Q: What does r2SCAN give for SrSn2Se3 in P-3m1?
A: The cell volume V (6 atoms) is 173.2 Å³.